Calculated properties

Co₂PdAl₃ [P4/mmm]; DFT-r2SCAN; shear modulus: 98.3 GPa; Young's modulus: 248 GPa; Poisson ratio: 0.26; density: 6.81 g/cm³; hydrostatic bulk modulus: 174 GPa; universal anisotropy index: 0.50
RaBAsO₅ [P3₁21]; DFT-r2SCAN; energy above hull: 0.0 meV/atom; cohesive energy: 5.45 eV/atom; density: 5.62 g/cm³; formation energy with spin-orbit coupling: -2.357 eV/atom
Ni₆Au₂NS [R3̄m]; DFT-r2SCAN; plasma frequency: 2.91 eV; rms Fermi velocity: 2.27 ×10⁵ m/s; resistivity times mean free path: 14.6 ×10⁻¹⁶ Ω m²; lowest plasma frequency: 2.42 eV; highest plasma frequency: 3.13 eV; resistivity times mean free path along best axis: 12.5 ×10⁻¹⁶ Ω m²
Zn₈Se₇S [F4̄3m], absolute temperature 600 K; DFT-r2SCAN; lattice thermal conductivity: 6.5 W/(m K); isotopically pure lattice thermal conductivity: 6.6 W/(m K); lattice thermal conductivity in 100 nm grains: 3.8 W/(m K); lattice thermal diffusivity: 3.6 mm²/s; isochoric heat capacity: 1.83 MJ/(m³ K); heat capacity weighted anharmonic linewidth percent of frequency: 3.2